{"compound": "SrTiF6·2H2O", "space_group": "P21/c", "method": "DFT-r2SCAN", "Vzz(Sr) [×10²¹ V/m²]": 2.49, "electric field gradient asymmetry η at the strontium nucleus": 0.23, "Sr NQCC (absolute value) [MHz]": 18.3, "position of the highest-frequency peak in the strontium NQR spectrum [MHz]": 3.04, "Vzz(Ti) [×10²¹ V/m²]": 1.05, "electric field gradient asymmetry η at the titanium nucleus": 0.38}
{"compound": "CeBi2O4Te", "space_group": "P4/mmm", "method": "r²SCAN+U", "Vzz(Bi) [×10²¹ V/m²]": -11.4, "electric field gradient asymmetry η at the bismuth nucleus": 0.00, "Bi NQCC (absolute value) [MHz]": 116, "position of the highest-frequency peak in the bismuth NQR spectrum [MHz]": 19.3, "Vzz(O) [×10²¹ V/m²]": 4.03, "electric field gradient asymmetry η at the oxygen nucleus": 0.99}
{"compound": "BiFeO6Sb", "space_group": "P312", "method": "r²SCAN+U", "Vzz(Sb) [×10²¹ V/m²]": 4.21, "electric field gradient asymmetry η at the antimony nucleus": 0.00, "Sb NQCC (absolute value) [MHz]": 55.3, "position of the highest-frequency peak in the antimony NQR spectrum [MHz]": 16.6, "Vzz(O) [×10²¹ V/m²]": -10.1, "electric field gradient asymmetry η at the oxygen nucleus": 0.61}
{"compound": "Ru-Rh-Zn compound RuRh6Zn", "space_group": "P4/mmm", "method": "DFT-r2SCAN", "Vzz(Ru) [×10²¹ V/m²]": -0.34, "electric field gradient asymmetry η at the ruthenium nucleus": 0.00, "Ru NQCC (absolute value) [MHz]": 3.79, "position of the highest-frequency peak in the ruthenium NQR spectrum [MHz]": 1.14, "Vzz(Zn) [×10²¹ V/m²]": 1.01, "electric field gradient asymmetry η at the zinc nucleus": 0.00}
{"compound": "CeAg2S3", "space_group": "Cmmm", "method": "DFT-r2SCAN", "Vzz(Ag) [×10²¹ V/m²]": -3.38, "electric field gradient asymmetry η at the silver nucleus": 0.35}
{"compound": "thallium copper plutonium selenide TlCuPu2Se4", "space_group": "Cmcm", "method": "r²SCAN+rVV10", "Vzz(Tl) [×10²¹ V/m²]": 6.20, "electric field gradient asymmetry η at the thallium nucleus": 0.20, "Vzz(Cu) [×10²¹ V/m²]": 1.89, "electric field gradient asymmetry η at the copper nucleus": 0.88, "Cu NQCC (absolute value) [MHz]": 10.0, "position of the highest-frequency peak in the copper NQR spectrum [MHz]": 5.63}
{"compound": "B2CaLaNi6Pd2", "space_group": "P6/mmm", "method": "DFT-r2SCAN", "Vzz(Ca) [×10²¹ V/m²]": 4.11, "electric field gradient asymmetry η at the calcium nucleus": 0.00, "Ca NQCC (absolute value) [MHz]": 4.06, "position of the highest-frequency peak in the calcium NQR spectrum [MHz]": 0.869, "Vzz(La) [×10²¹ V/m²]": 25.5, "electric field gradient asymmetry η at the lanthanum nucleus": 0.00}
{"compound": "Cu-Zn-Ga compound Cu5Zn7Ga", "space_group": "Imm2", "method": "DFT-r2SCAN", "Vzz(Ga) [×10²¹ V/m²]": 11.4, "electric field gradient asymmetry η at the gallium nucleus": 0.04, "Ga NQCC (absolute value) [MHz]": 47.2, "position of the highest-frequency peak in the gallium NQR spectrum [MHz]": 23.6}
{"compound": "francium aluminum chromium oxide FrAlCr2O8", "space_group": "P-3m1", "method": "r²SCAN+U", "Vzz(Cr) [×10²¹ V/m²]": 0.26, "electric field gradient asymmetry η at the chromium nucleus": 0.00, "Cr NQCC (absolute value) [MHz]": 0.954, "position of the highest-frequency peak in the chromium NQR spectrum [MHz]": 0.477}
{"compound": "calcium tungsten oxide CaWO4", "space_group": "Cmc21", "method": "DFT-r2SCAN", "Vzz(Ca) [×10²¹ V/m²]": 4.27, "electric field gradient asymmetry η at the calcium nucleus": 0.37, "Ca NQCC (absolute value) [MHz]": 4.21, "position of the highest-frequency peak in the calcium NQR spectrum [MHz]": 0.889, "Vzz(W) [×10²¹ V/m²]": -29.6, "electric field gradient asymmetry η at the tungsten nucleus": 0.01}
{"compound": "CGeTaV", "space_group": "P-6m2", "method": "DFT-r2SCAN", "Vzz(Ta) [×10²¹ V/m²]": 5.08, "electric field gradient asymmetry η at the tantalum nucleus": 0.00, "Ta NQCC (absolute value) [MHz]": 389, "position of the highest-frequency peak in the tantalum NQR spectrum [MHz]": 83.4, "Vzz(V) [×10²¹ V/m²]": -0.46, "electric field gradient asymmetry η at the vanadium nucleus": 0.00}
{"compound": "La-Cu-Sn compound La2CuSn3", "space_group": "Cm", "method": "DFT-r2SCAN", "Vzz(Cu) [×10²¹ V/m²]": 1.93, "electric field gradient asymmetry η at the copper nucleus": 0.04, "Cu NQCC (absolute value) [MHz]": 10.2, "position of the highest-frequency peak in the copper NQR spectrum [MHz]": 5.13}
{"compound": "aluminum telluride AlTe", "space_group": "P63/mmc", "method": "r²SCAN+rVV10", "Vzz(Al) [×10²¹ V/m²]": -3.37, "electric field gradient asymmetry η at the aluminum nucleus": 0.00, "Al NQCC (absolute value) [MHz]": 12.0, "position of the highest-frequency peak in the aluminum NQR spectrum [MHz]": 3.59, "Vzz(Te) [×10²¹ V/m²]": -13.5, "electric field gradient asymmetry η at the tellurium nucleus": 0.00}
{"compound": "CEu2N2O2", "space_group": "P-3m1", "method": "DFT-r2SCAN", "Vzz(N) [×10²¹ V/m²]": 1.47, "electric field gradient asymmetry η at the nitrogen nucleus": 0.00, "N NQCC (absolute value) [MHz]": 0.728, "position of the highest-frequency peak in the nitrogen NQR spectrum [MHz]": 0.546}
{"compound": "GaAl2Ge", "space_group": "R3m", "method": "DFT-r2SCAN", "Vzz(Ga) [×10²¹ V/m²]": 2.32, "electric field gradient asymmetry η at the gallium nucleus": 0.00, "Ga NQCC (absolute value) [MHz]": 9.60, "position of the highest-frequency peak in the gallium NQR spectrum [MHz]": 4.80, "Vzz(Ge) [×10²¹ V/m²]": 3.27, "electric field gradient asymmetry η at the germanium nucleus": 0.00}
{"compound": "cesium technetium oxide Cs2TcO4", "space_group": "Pnma", "method": "DFT-r2SCAN", "Vzz(Tc) [×10²¹ V/m²]": -8.42, "electric field gradient asymmetry η at the technetium nucleus": 0.10, "Tc NQCC (absolute value) [MHz]": 26.3, "position of the highest-frequency peak in the technetium NQR spectrum [MHz]": 4.37}
{"compound": "Ti-Ta-Pt compound Ti2TaPt", "space_group": "P42/mmc", "method": "DFT-r2SCAN", "Vzz(Ti) [×10²¹ V/m²]": 3.48, "electric field gradient asymmetry η at the titanium nucleus": 0.41, "Ti NQCC (absolute value) [MHz]": 20.8, "position of the highest-frequency peak in the titanium NQR spectrum [MHz]": 4.37, "Vzz(Ta) [×10²¹ V/m²]": 18.9, "electric field gradient asymmetry η at the tantalum nucleus": 0.00}
{"compound": "cesium thallium iron fluoride CsTl2FeF6", "space_group": "P21/c", "method": "r²SCAN+U", "Vzz(Cs) [×10²¹ V/m²]": -11.5, "electric field gradient asymmetry η at the cesium nucleus": 0.33, "Cs NQCC (absolute value) [MHz]": 0.956, "position of the highest-frequency peak in the cesium NQR spectrum [MHz]": 0.203, "Vzz(Tl) [×10²¹ V/m²]": -4.09, "electric field gradient asymmetry η at the thallium nucleus": 0.44}
{"compound": "Pd-Au-Zn compound Pd3Au2Zn", "space_group": "Cmmm", "method": "DFT-r2SCAN", "Vzz(Zn) [×10²¹ V/m²]": -0.14, "electric field gradient asymmetry η at the zinc nucleus": 0.94, "Zn NQCC (absolute value) [MHz]": 0.404, "position of the highest-frequency peak in the zinc NQR spectrum [MHz]": 0.108}
{"compound": "rubidium silver plutonium chloride RbAgPuCl6", "space_group": "P-31c", "method": "r²SCAN+U", "Vzz(Cl) [×10²¹ V/m²]": -5.33, "electric field gradient asymmetry η at the chlorine nucleus": 0.75, "Cl NQCC (absolute value) [MHz]": 10.5, "position of the highest-frequency peak in the chlorine NQR spectrum [MHz]": 5.74}
{"compound": "cesium gadolinium telluride CsGdTe4", "space_group": "P4/nbm", "method": "r²SCAN+rVV10", "Vzz(Cs) [×10²¹ V/m²]": -5.86, "electric field gradient asymmetry η at the cesium nucleus": 0.00, "Cs NQCC (absolute value) [MHz]": 0.486, "position of the highest-frequency peak in the cesium NQR spectrum [MHz]": 0.104, "Vzz(Gd) [×10²¹ V/m²]": 3.59, "electric field gradient asymmetry η at the gadolinium nucleus": 0.00}
{"compound": "C14H34CuN4O18S2", "space_group": "P-1", "method": "r²SCAN+rVV10", "Vzz(Cu) [×10²¹ V/m²]": -21.5, "electric field gradient asymmetry η at the copper nucleus": 0.04, "Cu NQCC (absolute value) [MHz]": 114, "position of the highest-frequency peak in the copper NQR spectrum [MHz]": 57.1, "Vzz(S) [×10²¹ V/m²]": -1.32, "electric field gradient asymmetry η at the sulfur nucleus": 0.50}
{"compound": "CsLaCd2Cl8", "space_group": "P-1", "method": "r²SCAN+rVV10", "Vzz(Cs) [×10²¹ V/m²]": -8.59, "electric field gradient asymmetry η at the cesium nucleus": 0.68, "Cs NQCC (absolute value) [MHz]": 0.712, "position of the highest-frequency peak in the cesium NQR spectrum [MHz]": 0.145, "Vzz(La) [×10²¹ V/m²]": -7.99, "electric field gradient asymmetry η at the lanthanum nucleus": 0.56}
{"compound": "Hf-Pd-Au compound HfPd2Au", "space_group": "P4/mmm", "method": "DFT-r2SCAN", "Vzz(Hf) [×10²¹ V/m²]": 10.8, "electric field gradient asymmetry η at the hafnium nucleus": 0.00, "Hf NQCC (absolute value) [MHz]": 879, "position of the highest-frequency peak in the hafnium NQR spectrum [MHz]": 188, "Vzz(Pd) [×10²¹ V/m²]": -6.43, "electric field gradient asymmetry η at the palladium nucleus": 0.00}
{"compound": "Ag3Ni3O8Te", "space_group": "C2/m", "method": "r²SCAN+U", "Vzz(Te) [×10²¹ V/m²]": -14.5, "electric field gradient asymmetry η at the tellurium nucleus": 0.21}
{"compound": "BaRh2AsP", "space_group": "I4mm", "method": "DFT-r2SCAN", "Vzz(As) [×10²¹ V/m²]": -3.76, "electric field gradient asymmetry η at the arsenic nucleus": 0.00, "As NQCC (absolute value) [MHz]": 28.2, "position of the highest-frequency peak in the arsenic NQR spectrum [MHz]": 14.1, "Vzz(P) [×10²¹ V/m²]": -2.64, "electric field gradient asymmetry η at the phosphorus nucleus": 0.00}
{"compound": "Ac4RhPtBr2", "space_group": "P2/m", "method": "r²SCAN+rVV10", "Vzz(Rh) [×10²¹ V/m²]": -4.26, "electric field gradient asymmetry η at the rhodium nucleus": 0.16}
{"compound": "cubic double perovskite Sr2MgTeO6", "space_group": "Fm-3m", "method": "DFT-r2SCAN", "Vzz(Sr) [×10²¹ V/m²]": 0.00, "Vzz(Mg) [×10²¹ V/m²]": 0.00, "Vzz(Te) [×10²¹ V/m²]": 0.00, "Vzz(O) [×10²¹ V/m²]": 10.0, "electric field gradient asymmetry η at the oxygen nucleus": 0.00, "O NQCC (absolute value) [MHz]": 6.19}
{"compound": "Rb2PdP2", "space_group": "Cmcm", "method": "r²SCAN+rVV10", "Vzz(P) [×10²¹ V/m²]": 4.28, "electric field gradient asymmetry η at the phosphorus nucleus": 0.24}
{"compound": "erbium cobalt carbide ErCoC2", "space_group": "Amm2", "method": "DFT-r2SCAN", "Vzz(Co) [×10²¹ V/m²]": 8.40, "electric field gradient asymmetry η at the cobalt nucleus": 0.22, "Co NQCC (absolute value) [MHz]": 85.3, "position of the highest-frequency peak in the cobalt NQR spectrum [MHz]": 18.2, "Vzz(C) [×10²¹ V/m²]": -2.68, "electric field gradient asymmetry η at the carbon nucleus": 0.93}
{"compound": "CdO3Se", "space_group": "Pnma", "method": "DFT-r2SCAN", "Vzz(Cd) [×10²¹ V/m²]": -4.16, "electric field gradient asymmetry η at the cadmium nucleus": 0.50, "Vzz(Se) [×10²¹ V/m²]": -35.9, "electric field gradient asymmetry η at the selenium nucleus": 0.08}
{"compound": "Sr3Mo2O7", "space_group": "Immm", "method": "r²SCAN+U", "Vzz(Mo) [×10²¹ V/m²]": 2.62, "electric field gradient asymmetry η at the molybdenum nucleus": 0.75, "Mo NQCC (absolute value) [MHz]": 1.39, "position of the highest-frequency peak in the molybdenum NQR spectrum [MHz]": 0.384}